{"compound": "PmRhH6", "space_group": "R-3m", "method": "r²SCAN", "electron effective mass m* [m₀]": 0.52}
{"compound": "C18H16", "space_group": "P21/c", "method": "r2SCAN + SOC", "r2SCAN gap with SOC [eV]": 3.41}
{"compound": "MgAuZn", "space_group": "Cmcm", "method": "r²SCAN", "bulk modulus K [GPa]": 85}
{"compound": "As4 Cd1 In2 Sn1", "space_group": "I-42m", "system": "at 300 kelvin", "method": "r2SCAN+rVV10", "κph ∥ a [W/m-K]": 12, "lattice thermal conductivity κl in the b direction [W/m-K]": 12, "c-axis lattice thermal conductivity [W/m-K]": 12}
{"compound": "Co7 Ni2", "space_group": "P-31m", "method": "r²SCAN", "ε1 at 633 nm": -12, "imaginary part of the dielectric constant at a wavelength of 633 nm": 19}
{"compound": "In1 Nb2 Zn1", "space_group": "P4/mmm", "method": "r²SCAN", "plasma energy ħω_p [eV]": 5.12, "root mean square (RMS) electron velocity on the Fermi surface [×10⁵ m/s]": 6.99, "ρλ [×10⁻¹⁶ Ω m²]": 14.0, "lowest free-carrier plasma energy [eV]": 3.80, "Drude plasma energy (maximum over directions) [eV]": 5.66, "ρ0λ along the best axis [×10⁻¹⁶ Ω m²]": 12.0}
{"compound": "2H-GaSb", "method": "HSE", "magnetization M [μB per atom]": 0.0}
{"compound": "Ga5 Sc2 Te2", "space_group": "I4/mmm", "method": "r²SCAN", "calculated density [g/cm3]": 6.04, "energy relative to the most stable decomposition products [meV/atom]": 95, "cohesive energy [eV atom⁻¹]": 3.56, "DOS at the Fermi level [per eV per atom]": 0.35}
{"compound": "cubic copper(100)/tetragonal calcium hydride chloride (001) junction", "method": "r2SCAN+rVV10", "closest atomic contact across the interface [Å]": 2.68, "interface dipole potential step ΔV [eV]": 0.875}
{"compound": "Mn1 Ni2 Si1", "space_group": "I-4m2", "method": "r²SCAN", "magnetization M [μB per atom]": 0.0}
{"compound": "Br1 H1 N2 Sr4", "space_group": "R-3m", "system": "O_{N}, 1 in every 8 substituted", "method": "r²SCAN", "remark": "doubtful: the moment doesn't fit the electron count, so bands are partly filled on this k-mesh", "M_tot per cell [μ_B]": 0.586, "largest local magnetic moment (spin contribution) [μ_B]": 0.022}
{"compound": "Au2 K2 S4 Sn1", "space_group": "P-1", "method": "r2SCAN and r2SCAN+rVV10", "electronic contribution to the dielectric constant": 4.71, "ionic permittivity": 4.05, "refractive index": 2.17, "optical birefringence": 0.213, "optical reflectivity at photon energies below Eg": 0.136, "electronic polarisability [Å³ per formula unit]": 31.4}
{"compound": "Ba1 S5 Y2 Zn1", "space_group": "I4/mcm", "method": "r²SCAN", "density of states effective mass for electrons [m₀]": 0.57, "CB effective density of states at 300 K [cm^-3]": 1.1e+19, "gap to the next-higher conduction band [eV]": 0.94, "hole effective mass mp* [m₀]": 0.81, "hole DOS effective mass [m₀]": 0.77, "Nv at 300 K [cm^-3]": 1.7e+19}
{"compound": "film of cubic ThRh3(100) on orthorhombic magnesium tetraboride (101)", "method": "r2SCAN+rVV10 with HSE06 band edges", "remark": "this method failed a lab check: a barrier's change between two metals on one substrate", "Schottky barrier height for electrons [eV]": 0.82, "Schottky barrier height for holes [eV]": -0.14}
{"compound": "amorphous Co54B28Fe18", "method": "r²SCAN", "remark": "a learned potential made the glass", "mass density (ρ) [g/cm3]": 7.866, "mean coordination": 12.0, "average bond length [Å]": 2.377, "energy of formation ΔEf [eV atom⁻¹]": -0.0224}
{"compound": "As1 Pt1 Sb1", "space_group": "P2_13", "method": "r²SCAN", "density of states effective mass for electrons [m₀]": 0.41, "CB effective density of states at 300 K [cm^-3]": 6.6e+18, "gap to the next-higher conduction band [eV]": 0.00, "hole effective mass mp* [m₀]": 0.20, "hole DOS effective mass [m₀]": 1.2, "Nv at 300 K [cm^-3]": 3.1e+19}
{"compound": "I2 S1 Se1 Zr1", "space_group": "P-1", "method": "r2SCAN+rVV10", "energy above hull (E_hull) [meV/atom]": 11, "cohesive energy [eV atom⁻¹]": 4.01, "calculated density [g/cm3]": 4.77, "heat of formation with spin-orbit effects included [eV atom⁻¹]": -1.066}
{"compound": "In1 Li1 Mg2 Te4", "space_group": "I-42m", "method": "derived from HSE06, and from the study of doping limits (r2SCAN, against HSE06's band edges)", "energy span from the hole-doping limit to the electron-doping limit [eV]": 1.06}
{"compound": "Cu2 Gd1 O4 Tm1", "space_group": "P-3m1", "method": "r²SCAN", "remark": "4f levels left out", "energy above hull (E_hull) [meV/atom]": 33, "calculated density [g/cm3]": 7.03, "net moment μ_net not counting the thulium 4f electrons [μB per formula unit]": 0.00}
{"compound": "Y(TeO3)Br", "space_group": "Pnma", "method": "r²SCAN", "E_f [eV atom⁻¹]": -2.2}
{"compound": "WMo3Te2Se6", "space_group": "P3m1", "method": "r2SCAN and r2SCAN+rVV10", "electronic contribution to the dielectric constant": 13.7, "ionic permittivity": 0.51, "refractive index": 3.70, "optical birefringence": 1.439, "optical reflectivity at photon energies below Eg": 0.330, "electronic polarisability [Å³ per formula unit]": 50.5}
{"compound": "Ba8 Ir1 Pt3", "space_group": "R-3m", "method": "r2SCAN+rVV10", "mean net atomic charge of Ba from Bader analysis [e]": 0.88, "mean net atomic charge of Ir from Bader analysis [e]": -1.95, "mean net atomic charge of Pt from Bader analysis [e]": -1.70}
{"compound": "TmAuSn", "space_group": "F-43m", "method": "r²SCAN", "remark": "4f levels left out", "energy above hull (E_hull) [meV/atom]": 0.0, "calculated density [g/cm3]": 11.1, "heat of formation with spin-orbit effects included [eV atom⁻¹]": -0.960}
{"compound": "Sr2YNbO6", "space_group": "C2/m", "method": "r²SCAN", "computed volume deformation potential of the minimum direct band gap [eV]": -3.03, "hydrostatic bulk modulus [GPa]": 147}